trigonal Ag₃Al₄Ga₂ (P-3m1)
functional: r²SCAN
unit cell volume (9 atoms): 149.2 Å³

hexagonal Co₁₇Zr₂ (P6₃/mmc)
functional: r²SCAN
unit cell volume (38 atoms): 457.9 Å³

rock salt rubidium chloride (Fm-3m)
functional: SCAN
unit cell volume: 284.7 Å³
number of formula units Z: 4

orthorhombic Y₂Zn₃ (Cmcm)
functional: r²SCAN
unit cell volume (20 atoms): 428.5 Å³

monoclinic BiF₅Sn (P2₁/c)
functional: r2SCAN+rVV10
unit cell volume (28 atoms): 416.9 Å³

trigonal MgSe₂Sn₂Te (P3m1)
functional: PBEsol
unit-cell volume (Z = 1): 157.4 Å³

rhombohedral Al₂Ga₃NP₄ (R3m)
functional: LC-ωPBE
volume of the unit cell (hexagonal axes, 30 atoms): 537.3 Å³

zinc blende GeSi
functional: r²SCAN
conventional cell volume: 170.4 Å³
number of atoms in the cell: 8
volume per atom: 21.29 Å³

trigonal LaTiO₃ (lanthanum titanium trioxide) (P3m1)
functional: PBE
unit cell volume (5 atoms): 67.51 Å³
volume per atom: 13.50 Å³

tetragonal ZrGeO₄ (zirconium germanate) (I4₁md)
functional: HSE06
volume of the unit cell (Z = 4): 265.2 Å³

Hf2VS3Te3 (Cm)
functional: rev-vdW-DF2
remark: doubtful
unit-cell volume (18 atoms): 432.2 Å³

monoclinic Ag₂In₂SeTe₃ (C2)
functional: r2SCAN+rVV10
unit cell volume: 510.2 Å³
number of formula units Z: 2

trigonal Cd₃HgS₂Te₂ (P3m1)
functional: OFR2
conventional cell volume: 236.9 Å³
number of formula units Z: 1

ZrS2 (C2/m)
functional: r2SCAN+rVV10
cell volume: 277.5 Å³
number of atoms in the cell: 12
volume per atom: 23.12 Å³

orthorhombic Be₄H₂O₉Si₂ (Cmc2₁)
functional: r2SCAN+D4
unit cell volume: 595.7 Å³
number of atoms in the cell: 68

NiAsSe (P213)
functional: rSCAN
unit cell volume: 199.1 Å³
number of atoms in the cell: 12

C14 Laves phase Fe₂Ta
functional: r2SCAN+D3
unit cell volume (Z = 4): 159.8 Å³

Cu4C4N4Se3S (Cm)
functional: r²SCAN
unit-cell volume (32 atoms): 604.2 Å³
volume per atom: 18.88 Å³

monoclinic BrMn₂P (Cm)
functional: PBE
unit cell volume (Z = 2): 159.3 Å³

orthorhombic C₃Hf₃NZr (Pmmm)
functional: PBE
conventional cell volume (8 atoms): 99.67 Å³

orthorhombic Ag₂MnSe₄Zr (Fmm2)
functional: HISS
unit cell volume (32 atoms): 878.7 Å³

monoclinic U₂V₂O₁₁ (uranyl divanadate) (P2₁/c)
functional: r²SCAN
conventional cell volume: 483.3 Å³
number of atoms in the cell: 30
volume per atom: 16.11 Å³

monoclinic C₃GeSi₄ (Cm)
functional: PBEsol
volume of the unit cell (16 atoms): 200.9 Å³

triclinic AsNaO₇PSc (P1)
functional: HSE06
cell volume (Z = 1): 137.4 Å³
volume per atom: 12.49 Å³